palladium platinum telluride (Pd2PtTe6) (#12) | r²SCAN+rVV10 (remark: elastically unstable) | ρ_calc 8.12 g/cm³
intermetallic HfTiNiW3 (#160) | WC | DOS near EF (about ±0.4 eV) 1.073 states/eV per atom
intermetallic CoRh5Zn4 (#123) | DFT (r2SCAN) | elastic modulus c11 272 GPa | elastic modulus c12 166 GPa | elastic modulus c13 166 GPa | elastic modulus c33 266 GPa | elastic modulus c44 116 GPa | elastic modulus c66 118 GPa
Al2PSb (Pmc21), +1% biaxial strain in the (001) plane | DFT (r2SCAN) | volume per atom 25.0 Å³/atom